Simulation summary

According to r²SCAN+D4, Sb2Po2Te (0001) (R-3m, #166) has an E_surf of 0.2 J/m2.

According to r²SCAN and r²SCAN+rVV10, C6H6CaCl2N2O (Pc) (remark: signs depend on the cell's orientation) has an electrooptic constant r21 of -0.06 pm/V, an electrooptic constant r13 of -0.05 pm/V, an electrooptic constant r11 of 0.02 pm/V and an electrooptic constant r23 of 0.01 pm/V.

At the PET-OMAD-S (machine-learned potential) level, In3AlP3Bi (Pm, #6) shows a wavenumber of the lowest-lying optical phonon at the Brillouin zone centre (negative if imaginary) of 24.86 1/cm.

At the PET-OMat-S (machine-learned potential) level, AgNCO (R3m, #160) shows a mean atomic volume of 16 A^3/atom.

At the DFT-HSE06 level, SrPbGeO4 (P212121, #19) shows a calculated min. direct gap of 4.84 eV and a calculated band gap with SOC of 4.49 eV.

According to DFT-r2SCAN, Sr2BiPoO6 (P21/c, #14) has a T_vis of a 10 nm film of 89 %, a spectral extent of optical hyperbolicity of 0.00 eV and an average interband contribution to Im(ε) in the 800–2500 nm range of 0.19.

At the DFT-r2SCAN level, TaWSi4 (P4/mmm) shows a mean atomic volume of 14 A^3/atom.

At the HSE06+SOC level, p-type conduction in Ba3SnTeS4 (Cmcm, #63) shows a Seebeck coefficient S at T = 900 K and doping concentration 1e+18 cm⁻³ of 745 μV K⁻¹, a Seebeck coefficient S at T = 900 K and doping concentration 1e+19 cm⁻³ of 546 μV K⁻¹, a Seebeck coefficient S at T = 900 K and doping concentration 1e+20 cm⁻³ of 349 μV K⁻¹ and a Seebeck coefficient S at T = 900 K and doping concentration 1e+21 cm⁻³ of 152 μV K⁻¹.

According to DFT-r2SCAN, Rh2CuInB (P4/mmm, #123) (remark: metallic, and in good metals electrons carry most of the heat) has a bulk modulus divided by modulus of rigidity of 2.74, a vl of 5.38 km s⁻¹, a shear sound velocity of 2.67 km s⁻¹, an average sound speed v_avg of 2.99 km s⁻¹, a ΘD of 374 K and a minimum lattice thermal conductivity of 1.1 W/mK.

At the DFT-r2SCAN level, MnPdPtZn (I-4m2, #119) shows an electric field gradient Vzz at Mn of -1.65 ×10²¹ V/m², a Mn quadrupolar asymmetry parameter ηQ of 0.00, an abs(CQ) for Mn of 13.2 MHz, a highest Mn NQR frequency of 3.95 MHz, an electric field gradient Vzz at Pd of 5.74 ×10²¹ V/m² and a Pd quadrupolar asymmetry parameter ηQ of 0.00.

According to r²SCAN with HSE06 band edges, the H interstitial in InSiO3 (P-31m, #162) has an E(-1/+1) - E_VBM of 3.14 eV and an E_CBM - E(-1/+1) of 1.21 eV.

According to DFT-HSE06, Sb-site Te in Sb4Se3S3 (Pmc21, #26) (site 2b at 0.5 0.21 0.62) has an E(-1/+1) - E_VBM of 1.12 eV and an E_CBM - E(-1/+1) of 0.38 eV.